At the DFT-r2SCAN level, rock-salt CaS (Fm-3m) shows an rms displacement of S along one axis at 0 K of 5.2 pm, an rms displacement of S along one axis at 300 K of 8.9 pm, an rms displacement of Ca along one axis at 0 K of 5.0 pm and an rms displacement of Ca along one axis at 300 K of 9.1 pm.
According to DFT-r2SCAN, stannite copper cadmium germanium sulfide has an rms displacement of S along one axis at 0 K of 5.0 pm, an rms displacement of S along one axis at 300 K of 9.7 pm, an rms displacement of Cu along one axis at 0 K of 5.4 pm, an rms displacement of Cu along one axis at 300 K of 12.8 pm, an rms displacement of Ge along one axis at 0 K of 4.1 pm and an rms displacement of Ge along one axis at 300 K of 8.7 pm.
At the DFT-r2SCAN level, Sc2O2BrCl (Pmm2) shows an rms displacement of O along one axis at 0 K of 5.4 pm, an rms displacement of O along one axis at 300 K of 9.0 pm, an rms displacement of Cl along one axis at 0 K of 6.2 pm, an rms displacement of Cl along one axis at 300 K of 13.9 pm, an rms displacement of Sc along one axis at 0 K of 4.2 pm and an rms displacement of Sc along one axis at 300 K of 8.5 pm.
According to DFT-r2SCAN, melilite-type Pr2Be2GeO7 has an rms displacement of Pr along one axis at 0 K of 3.1 pm and an rms displacement of Pr along one axis at 300 K of 6.5 pm.